DFT results

| Crystal | Space group | Theory | Total spin moment [μB per formula unit] |
|---|---|---|---|
| Cr3S2Cl2 | P-1 | r²SCAN+rVV10 | 0.00 |
| PbCd2CoF8 | P2/m | r²SCAN+U | 0.00 |